DFT results

InRb2KCl6 (R-3, #148) was studied in DFT-PBEsol, where its mean electron mass equals 0.63 electron masses.